* TiTaW14 in No. 65: r²SCAN worst-axis resistivity scaling figure of merit ρ0 × λ 12.5 ×10⁻¹⁶ Ω m²
* Sr3YPt8 in No. 160: r²SCAN D(EF) 0.83 per eV per atom
* Zn9GaAl2 in P4/mmm: r²SCAN Bader volume averaged over Zn sites 15.2 Å³, Bader volume averaged over Ga sites 16.6 Å³, Bader volume averaged over Al sites 12.7 Å³
* Mn4Ni15Zn in P4/mmm: r²SCAN plasma energy ħω_p 4.87 eV, vF,rms 4.44 ×10⁵ m/s, bulk resistivity × electron mean free path 10.9 ×10⁻¹⁶ Ω m², lowest plasma frequency ωp 4.62 eV, largest principal value of ωp 5.00 eV, resistivity × MFP along the best axis 9.83 ×10⁻¹⁶ Ω m²
* RbAg2Cl3 in No. 71: GGA-PBEsol CBM effective mass 0.34 m0
* Sr2Pt5Cu5 in Pmmm: r²SCAN mean Bader charge on strontium atoms 1.45 e, mean Bader charge on platinum atoms -0.70 e, mean Bader charge on copper atoms 0.12 e
* Dy2ZnS4 in No. 62, Zn-on-S antisite defect (Zn(S)), 8d site (0.17, 0.52, 0.25): r2SCAN with HSE06 band edges (remark: further charges may be stable; 4f levels left out) transition level (4+/2+) above Ev 1.24 eV, transition level (4+/2+) below Ec 2.08 eV, transition level (2+/0) above Ev 2.43 eV, transition level (2+/0) below Ec 0.89 eV, acceptor level (0/-) above Ev 3.06 eV, acceptor level (0/-) below Ec 0.26 eV
* Ba2AuIn3Sn4 in P-4m2: r²SCAN plasma energy ħω_p 4.45 eV, vF,rms 8.24 ×10⁵ m/s, bulk resistivity × electron mean free path 23.0 ×10⁻¹⁶ Ω m², lowest plasma frequency ωp 1.48 eV, largest principal value of ωp 5.35 eV, resistivity × MFP along the best axis 16.4 ×10⁻¹⁶ Ω m²
* CaCuSeF in P4/nmm: r²SCAN Fröhlich coupling constant α for electrons 1.18, Eb (electron polaron) 43 meV, electron polaron mass 0.37 m0, average longitudinal optical (LO) phonon energy 35 meV
* PdN2Se in No. 63: HSE computed bandgap 0.00 eV
* Cu2ZnSnSeS3 in No. 1, negative charge carriers (e⁻): HSE06 + SOC thermoelectric power (TEP) at 600 K with doping of 1e+18 per cubic centimetre -358 μV K⁻¹, thermoelectric power (TEP) at 600 K with doping of 1e+19 per cubic centimetre -176 μV K⁻¹, thermoelectric power (TEP) at 600 K with doping of 1e+20 per cubic centimetre -79 μV K⁻¹
* BaAu6Si in No. 166: r²SCAN computed bandgap 0.00 eV
* BaZnGa in No. 44: r²SCAN shear modulus G 15.4 GPa, E-modulus 39.6 GPa, lateral contraction ratio ν 0.29, crystallographic density Dx 5.73 g/cm³, bulk modulus under hydrostatic loading 29.0 GPa, universal anisotropic index 1.2
* Na5LiCl6 in No. 12: r²SCAN Bader volume averaged over Na sites 9.0 Å³, Bader volume averaged over Li sites 4.0 Å³, Bader volume averaged over Cl sites 34.2 Å³
* FeVO4-IV: r2SCAN+U E_above_hull 31 meV per atom, crystallographic density Dx 4.76 g/cm³ [measured: FeVO4 (phase not stated): density 3.65 g/cm³ (crystalline phase)]
* Cd2RhO4 in Pbam: HSE highest Rh on-site moment magnitude within atom-centered spheres 0.59 μB